Computed values

Formula  Space group  Case  Functional  Result
CoNi2Pt  #123  -  PBEsol  frequency of the lowest Γ-point optical mode (negative values denote imaginary frequencies) 146.4 cm-1
Ga5P4Sb  Imm2  -  GFN1-xTB (tight binding)  frequency of the lowest Γ-point optical mode (negative values denote imaginary frequencies) 41.51 cm-1
Ag2CdSiS4  Pmn21  +1.6% biaxial strain in the (010) plane, other dimensions held  HSE06  frequency of the lowest Γ-point optical mode (negative values denote imaginary frequencies) 36.88 cm-1
GaSiZr6  #200  -  PET-OMat-S (machine-learned potential)  frequency of the lowest Γ-point optical mode (negative values denote imaginary frequencies) 97.77 cm-1
AlIn5Sb6  #115  -  PBEsol  frequency of the lowest Γ-point optical mode (negative values denote imaginary frequencies) 31.20 cm-1; mean phonon thermal conductivity κ_ph at a temperature of 300 K 8.672 W m⁻¹ K⁻¹; κ_L perpendicular to c at room temperature 9.516 W m⁻¹ K⁻¹; average lattice thermal conductivity of the isotopically pure crystal at room temperature 8.715 W m⁻¹ K⁻¹
ordered Mg0.5Hg0.5Se  #122  +2% [001] uniaxial strain  PBEsol  frequency of the lowest Γ-point optical mode (negative values denote imaginary frequencies) 28.18 cm-1
LiRh6Si4  #187  -  PET-MAD-S 1.6 (machine-learned potential)  frequency of the lowest Γ-point optical mode (negative values denote imaginary frequencies) 113.9 cm-1
Ge7S2Se2Te3  #12  -  PBEsol  frequency of the lowest Γ-point optical mode (negative values denote imaginary frequencies) -100.3 cm-1
Br2HLa  #160  -  optB88-vdW  frequency of the lowest Γ-point optical mode (negative values denote imaginary frequencies) 97.74 cm-1
CsRb5Au2Br4  C2/m  -0.5% biaxial strain in the (001) plane  r2SCAN+D4  frequency of the lowest Γ-point optical mode (negative values denote imaginary frequencies) 32.91 cm-1; direction-averaged optical dielectric constant 2.814; mean long-wavelength refractive index 1.677
Ca2CoRh3  #166  -  PET-OMat-S (machine-learned potential)  frequency of the lowest Γ-point optical mode (negative values denote imaginary frequencies) 86.65 cm-1
Pt3S3SeTe2  #156  biaxially strained by +1.2% in the (0001) plane  rVV10  frequency of the lowest Γ-point optical mode (negative values denote imaginary frequencies) 30.65 cm-1